Crystal; Symmetry; Method; Result
AlPd2Y; P6_3/mmc, #194; HSE06; unit-cell volume (Z = 2) 150.1 Å³
MoNb11; Cmmm, #65; HSE12s; unit cell volume (24 atoms) 421.7 Å³
SnNb3; P6_3/mmc, #194; SevenNet-0 (machine-learned potential); "unit-cell volume 153.5 Å³; number of formula units Z 2"
Heusler Rh2ZrSn; Fm-3m; PBE; conventional cell volume (16 atoms) 278.2 Å³
Pt2SrB; P6_222, #180; r²SCAN; "unit cell volume 209.2 Å³; number of atoms in the cell 12"
FeSi-type OsSi; -; HSE06; "cell volume V 106.5 Å³; number of formula units Z 4"
Pt7VSi5Ge3; Pm, #6; PBE; "conventional cell volume 254.4 Å³; number of atoms in the cell 16"
ferroelectric TaLiO3; R3c, #161; vdW-DF-cx; "volume of the unit cell (hexagonal axes) 319.5 Å³; number of atoms in the cell 30"
ZnEu; P4/mmm, #123; HISS; conventional cell volume (2 atoms) 56.84 Å³
SrCuAsF7; P63mc; r²SCAN; volume of the unit cell (Z = 2) 313.6 Å³
orthorhombic NiGe; -; LDA; "unit cell volume 101.8 Å³; number of atoms in the cell 8"
GeO; P4/nmm, #129; LDA; "cell volume 52.92 Å³; number of atoms in the cell 4"